{"formula": "In2Ni4La3", "sg": "C2/m, No. 12", "xc": "r2SCAN", "elastic constant C44 [GPa]": 36.3, "elastic constant C55 [GPa]": 29.3, "elastic constant C66 [GPa]": 18.6, "elastic constant C15 [GPa]": -8.5, "elastic constant C25 [GPa]": -1.4, "elastic constant C35 [GPa]": 11.2}
{"formula": "LiInSe2 (lithium selenoindate)", "sg": "Pna2_1, No. 33", "xc": "r2SCAN+rVV10", "elastic constant C11 [GPa]": 58.2, "elastic constant C12 [GPa]": 28.2, "elastic constant C13 [GPa]": 22.6, "elastic constant C22 [GPa]": 50.3, "elastic constant C23 [GPa]": 21.7, "elastic constant C33 [GPa]": 65.1}
{"formula": "Rh2SrB2", "sg": "Fddd, No. 70", "xc": "r2SCAN", "elastic constant C44 [GPa]": 67.8, "elastic constant C55 [GPa]": 76.7, "elastic constant C66 [GPa]": 72.3}
{"formula": "Au4Sr3P2", "sg": "C2/m, No. 12", "xc": "r2SCAN", "elastic constant C11 [GPa]": 100, "elastic constant C12 [GPa]": 47.8, "elastic constant C13 [GPa]": 46.0, "elastic constant C22 [GPa]": 150, "elastic constant C23 [GPa]": 50.3, "elastic constant C33 [GPa]": 104}
{"formula": "BaZnSnS4", "sg": "Fdd2", "xc": "r2SCAN+rVV10", "elastic constant C44 [GPa]": 14.8, "elastic constant C55 [GPa]": 25.6, "elastic constant C66 [GPa]": 15.7}
{"formula": "ZrMn2Si2", "sg": "I4/mmm", "xc": "r2SCAN", "elastic constant C11 [GPa]": 239, "elastic constant C12 [GPa]": 146, "elastic constant C13 [GPa]": 92.3, "elastic constant C33 [GPa]": 264, "elastic constant C44 [GPa]": 114, "elastic constant C66 [GPa]": 140}
{"formula": "Ti2MgCaO6", "sg": "R3, No. 146", "xc": "r2SCAN", "elastic constant C11 [GPa]": 318, "elastic constant C12 [GPa]": 142, "elastic constant C13 [GPa]": 80.3, "elastic constant C33 [GPa]": 229, "elastic constant C44 [GPa]": 67.8, "elastic constant C14 [GPa]": 11.6}
{"formula": "MoTa4S10", "sg": "Cm, No. 8", "xc": "r2SCAN+rVV10", "elastic constant C44 [GPa]": 22.7, "elastic constant C55 [GPa]": 45.0, "elastic constant C66 [GPa]": 66.0, "elastic constant C15 [GPa]": 56.7, "elastic constant C25 [GPa]": 19.8, "elastic constant C35 [GPa]": 10.3}